Calculated properties

compound	theory	volume of the conventional unit cell [Å³]	number of atoms in the cell
scheelite ZrGeO<sub>4</sub>	r2SCAN	251.5	24